First-principles data

* Br1 Cl3 Rb1 (P1): HSE06 calculated least direct gap 3.60 eV, calculated band gap with spin-orbit coupling 3.48 eV
* Hf1 In3 Sc3 Se8 (R-3m): HSE06 calculated least direct gap 0.43 eV, calculated band gap with spin-orbit coupling 0.39 eV, calculated least direct gap with spin-orbit coupling 0.40 eV
* C38H30CuN4O4 (P-1): HSE06 calculated least direct gap 2.87 eV
* Cs2 I6 Na1 Rh1 (Fm-3m): HSE06 calculated least direct gap 1.45 eV, calculated band gap with spin-orbit coupling 1.25 eV, calculated least direct gap with spin-orbit coupling 1.40 eV